DFT results

- intermetallic Fe2Pt2CuNi2 in C2/m: GGA-PBEsol average nearest-neighbor distance at the 12-coordinate Cu site 2.582 Å
- Mn2AsO6 in P321: r²SCAN+U g(EF) 0.052 per eV per atom
- Li2NbAsO6 in R-3: GGA-PBEsol softest optical mode frequency at q = 0 (negative if unstable) 85.95 1/cm, direction-averaged optical dielectric constant 5.288, directionally averaged long-wavelength refractive index 2.300, birefringence Δn (ne − no) 0.026
- VNi3Ga2 in P4/mmm: r²SCAN colour parameter L* 76, a* coordinate in CIELAB color space -2, CIE 1976 b* coordinate 2, CIELAB chroma 3